According to r2SCAN with HSE06 band edges, a vacant La site in AgLa3SiSe7 [P63] (in the growth that favours it most) (remark: further charges may be stable) has a defect formation energy ΔH_D,q (q = +1, E_F = E_V) of 1.70 eV, a defect formation energy ΔH_D,q (q = -1, E_F = E_V) of 3.13 eV, a defect formation energy ΔH_D,q (q = -2, E_F = E_V) of 3.64 eV and a defect formation energy ΔH_D,q (q = -3, E_F = E_V) of 4.57 eV.

According to r2SCAN+rVV10 with HSE06 band edges, La on Ca's site in CaYCuTeSe2 [Cmcm] has a trap level E_t − E_v (+1/0) of 1.42 eV and a trap depth E_c − E_t (+1/0) of 0.05 eV.

At the r2SCAN+rVV10+SOC level, AuCuInGaTe4 [I-4] shows a mean atomic volume of 29.6 Å^3/atom.

According to r2SCAN with HSE06 band edges, a K-on-Na antisite in Be2Na4K2O5 [P42/mnm] (site 4d at 0 0.5 0.25, in the growth that favours it most) has a formation energy with the Fermi level at midgap of 0.26 eV.

According to PET-OMAD-S (machine-learned potential), Mo2MgO4 [Fd-3m] (at 6 GPa) has a lowest ω_opt(Γ) (< 0 if imaginary) of -384.1 cm-1.

At the r2SCAN with HSE06 band edges level, an Al-on-Ca antisite in Al2CaO4 [P21/m] (in the growth that favours it most) shows a formation energy with the Fermi level at midgap of 1.96 eV.

At the MACE-MPA-0 (machine-learned potential) level, SrZn2GaSi [I4mm] (+2.4% uniaxial strain along [100], other dimensions held) shows an E(ε) − E(0) of 3.501 meV atom⁻¹ and a stress along the uniaxial loading direction (positive for tension) of 2.253 GPa.

According to r2SCAN, In5CuSc [P4/mmm] has an optical dielectric constant (real part, 633 nm) of -12 and an imaginary part of the dielectric function at 633 nm of 29.

According to r2SCAN, Mo14VTi [Cmmm] has a volume-normalized absorption cross section of a small nanosphere in water (400–700 nm) of 9.6 μm²/μm³ and a volume-normalized absorption cross section of a small nanosphere in water (700–1350 nm) of 3.8 μm²/μm³.

According to r2SCAN+rVV10, Pm-3m LuPd(100) on I41/a ZrGeO4(001) (remark: this method failed a lab check: work of separation) has a separation work of 3.68 J m⁻².

At the LDA level, ordered Sc0.5In0.5N [P3m1] shows a mean atomic volume of 14.5 Å^3/atom.

At the r2SCAN level, YP3O9 [P21/m] shows a wavenumber ν̃ of the most intense IR line of 1031 cm-1, an integrated molar absorption coefficient of the strongest IR band of 1395 km/mol, a total integrated IR intensity of 10464 km/mol and a max. polar LO freq. of 1342 cm-1.

According to PBEsol, NiPt3Mn4 [P4/mmm] has a mean atomic volume of 13.8 Å^3/atom.

At the HSE06 level, F on O's site in wolframite-type MgMoO4 [P2/c] (site 4g at 0.28 0.39 0.06) (remark: further charges may be stable) shows a trap level E_t − E_v (+1/0) of 3.28 eV and a trap depth E_c − E_t (+1/0) of 0.67 eV.

According to r2SCAN, MnZn2Ga [P4/mmm] has a shortest Mn–Ga distance of 2.67 Å and a nearest-neighbour Zn–Zn distance of 2.67 Å.

According to r2SCAN, Ti3CAs [Cmcm] has a 3d-projected local density of states at the Fermi level per eV per titanium atom of 0.70, a 2p-projected local density of states at the Fermi level per eV per carbon atom of 0.053, a 4s-projected local density of states at the Fermi level per eV per arsenic atom of 0.007 and a 4p-projected local density of states at the Fermi level per eV per arsenic atom of 0.050.